First-principles data

Compound & Space group & Case & Functional & Result \\
\hline
Al1 Si1 Ta1 & Fdd2, no. 43 & - & DFT-HSE06 & lowest optical phonon frequency at Γ (imaginary shown as negative) 97.52 cm^-1 \\
beta-V2N & P-31m & - & PET-OMat-S (machine-learned potential) & lowest optical phonon frequency at Γ (imaginary shown as negative) 184.3 cm^-1 \\
Cd1 Cu2 O8 V2 Zn1 & C2/m, no. 12 & (001) plane strained biaxially by +4.5%, remaining dimensions unchanged & DFT-PBEsol & lowest optical phonon frequency at Γ (imaginary shown as negative) -39.73 cm^-1 \\
Sn4PbSi3 & R3m & on the lattice of Sn4GeSi3 & DFT-r2SCAN & lowest optical phonon frequency at Γ (imaginary shown as negative) 23.61 cm^-1 \\
Mo2 Nb1 Ta1 W4 & P$\bar{4}$m2, no. 115 & - & PET-MAD-S 1.6 (machine-learned potential) & lowest optical phonon frequency at Γ (imaginary shown as negative) 114.5 cm^-1 \\
Br2 I2 Sn1 & C2/c, no. 15 & at 1.5 gigapascals & HSE06+D3(BJ) & lowest optical phonon frequency at Γ (imaginary shown as negative) 26.90 cm^-1 \\
Cd1 Hg3 Se2 Te2 & R3m, no. 160 & - & PET-MAD-S 1.6 (machine-learned potential) & lowest optical phonon frequency at Γ (imaginary shown as negative) 16.11 cm^-1 \\
TaRu3Co2 & P-6m2 & - & DFT-r2SCAN & lowest optical phonon frequency at Γ (imaginary shown as negative) 38.21 cm^-1 \\
Al2 Ca2 S2 Se3 & P$\bar{3}$m1, no. 164 & - & rVV10 & lowest optical phonon frequency at Γ (imaginary shown as negative) 39.32 cm^-1 \\
Hf1 Ru3 Sc2 & P4/mmm, no. 123 & - & MACE-MPA-0 (machine-learned potential) & lowest optical phonon frequency at Γ (imaginary shown as negative) 77.15 cm^-1 \\
Se1 Te2 Zn3 & P6$_{3}$mc, no. 186 & - & DFT-PBEsol & lowest optical phonon frequency at Γ (imaginary shown as negative) 26.50 cm^-1 \\
Ba3 Ca1 Se4 & P4/mmm, no. 123 & - & r²SCAN+D3(BJ)-ATM & lowest optical phonon frequency at Γ (imaginary shown as negative) 39.85 cm^-1; average high-frequency dielectric constant 4.880; zero-frequency electronic refractive index (directional average) 2.209; refractive index difference n$_{e}$ − n$_{o}$ 0.002 \\